PET-OMat-S (machine-learned potential) gives WAg2Cu (space group P4/mmm) a formation energy of 0.42 eV per atom. DFT (PBEsol) gives PbSnAu2Na2O4 (space group C2, No. 5) a calculated density of 8.497 g/cm^3, a mean nearest-neighbour distance of 2.150 Å, a unit-cell edge length a of 8.899 Å, a b of 7.956 Å, a c lattice constant of 6.088 Å and a conventional-cell β of 131.2 deg. DFT (r2SCAN) predicts that the Mo2B/AlSb (001) contact has an areal energy density of the interface of 1.71 J/m2. r2SCAN+rVV10 gives GaInS2 (space group C2/c, No. 15) a ∂Eg/∂p of -175 meV/GPa, a theoretical volume deformation potential of the band gap aV of 4.13 eV, a theoretical aV (lowest direct gap) of 6.67 eV and a bulk modulus under hydrostatic loading of 23.7 GPa. r2SCAN+rVV10 predicts that H3S2 (space group P1, No. 1) has an energy above hull (E_hull) of 27 meV/atom, a cohesive energy (E_coh) of 2.76 eV per atom and a calculated density of 1.51 g/cm^3. DFT (r2SCAN) predicts that alpha-USrO4 has an electron effective mass in the ab plane of 2.7 m_e. r2SCAN shifted to the HSE06 gap predicts that Bi2Sr2O5 (space group Pnma, No. 62) has a lowest photon energy with direct absorption coefficient α_dir ≥ 1 μm⁻¹ of 3.36 eV, a theoretical absorption onset relative to the band gap of 0.16 eV, a lowest photon energy with direct absorption coefficient α_dir ≥ 10 μm⁻¹ of 3.45 eV, a coefficient of direct absorption for 589 nm light of 0.00 per μm and an ideal PCE at 0.5 μm absorber thickness (direct transitions only) of 1.9 %. DFT (r2SCAN) predicts that Zn3NiTi12 (space group P4/mmm, No. 123) has an average volume per atom of 15.8 Å³ per atom. DFT (r2SCAN) gives Be2Cs2F7 (space group C2/m, No. 12) a shortest Be–F distance of 1.50 Å and a shortest Cs–F distance of 3.06 Å. r2SCANh predicts that Zn2Li2AsP (space group Cm, No. 8) (+1.2% uniaxial strain along [100]) has a theoretical energy band gap of 1.91 eV. DFT (r2SCAN) predicts that WSr3O6 (space group P2_1/c, No. 14) (at 300 K) has a frequency at which the normalised accumulated lattice thermal conductivity reaches 50% of 51 cm-1 and a frequency at which the normalised accumulated lattice thermal conductivity reaches 90% of 179 cm-1. DFT (r2SCAN) gives Tl3Rh3NpS8 (space group R-3m) a cohesive energy (E_coh) of 4.16 eV per atom, a calculated density of 7.12 g/cm^3 and a SOC-corrected formation energy of -0.768 eV per atom.